According to r²SCAN+rVV10, Ta3W2Mo2 [P-1] has a unit-cell volume of 115.2 Å³ and a number of atoms in the cell of 7.
At the vdW-DF-C09 level, HgZnO2 [No. 156] shows a unit-cell volume of 171.9 Å³ and a number of formula units Z of 3.
According to PET-MAD-S 1.6 (machine-learned potential), Ta2AsP [No. 187] has a unit-cell volume of 66.07 Å³ and a number of formula units Z of 1.
According to r2SCAN, Cd6S5Se [No. 25] has a unit-cell volume of 311.2 Å³ and a number of formula units Z of 1.
According to r²SCANh, MgZrSe2 [P63/mmc] has a unit-cell volume of 160.6 Å³ and a number of formula units Z of 2.
At the r²SCAN+U+rVV10 level, NbVO5 [No. 85] shows a unit-cell volume of 178.8 Å³ and a number of formula units Z of 2.
According to r²SCAN+rVV10, GeSeCl2 [Pnna] has a unit-cell volume (Z = 4) of 458.1 Å³.
According to r2SCAN, Os2Si3 (osmium sesquisilicide) [No. 60] has a unit-cell volume (40 atoms) of 560.8 Å³.